According to DFT (r2SCAN), monoclinic ScCuSe2 [C2/m] has a lowest optical phonon at the zone centre (negative if imaginary) of 78.09 cm⁻¹, a mean linear thermal expansion coefficient at 300 K of 14.18 10⁻⁶/K, a mean Grüneisen parameter at 300 K of 1.377, a heat capacity at constant pressure at 300 K of 96.48 J/(mol K) and an entropy at 298.15 K of 141.64 J/(mol K).